Formula & Symmetry & Method & Remark & Result \\
\hline
rhombohedral Cu$_{5}$Ni$_{3}$O$_{8}$ & R$\bar{3}$m, No. 166 & r2SCAN & - & magnetic moment 1.00 μB per formula unit \\
orthorhombic Y$_{2}$Tl$_{3}$Pb$_{3}$ & Pmmm, No. 47 & r2SCAN & - & net magnetisation per formula unit 0.00 Bohr magnetons \\
orthorhombic Fe$_{3}$Co & Pmmn, No. 59 & HSE06 & doubtful: it relaxed to a cell whose proportions differ from the given one's by over 8%; another spin order may be lower & net moment per formula unit 10.93 μB \\
orthorhombic BaCo$_{2}$O$_{4}$ & Cmc2$_{1}$, No. 36 & r2SCAN & - & net magnetic moment 0.00 μB/formula unit \\
orthorhombic Li$_{3}$Zn$_{3}$Sb$_{2}$As & Imm2, No. 44 & HSE06 & - & net magnetic moment 0.00 μB/formula unit \\
scacchite (MnCl$_{2}$) & R$\bar{3}$m, No. 166 & rSCAN & not the ground state & total spin moment per formula unit 5.00 μB \\
tetragonal Au$_{2}$Be$_{3}$ & I4/mmm, No. 139 & r2SCAN & - & total spin moment 0.00 μB per formula unit \\
tetragonal CaCu$_{2}$O$_{2}$ & I$\bar{4}$2d, No. 122 & r2SCAN & - & total spin moment 0.00 μB per formula unit \\